Calculated properties

| Formula | Space group | Functional | Largest instantaneous local magnetic moment along one axis from DMFT [μ_B] | Largest persistent on-site moment along one axis in the paramagnetic DMFT solution [μ_B] | Band gap of the paramagnetic state from DMFT [eV] |
|---|---|---|---|---|---|
| orthorhombic CaNi4O6 | Cmcm | PBEsol+DMFT at 600 K, paramagnetic | 1.80 | 1.66 | 0.0 |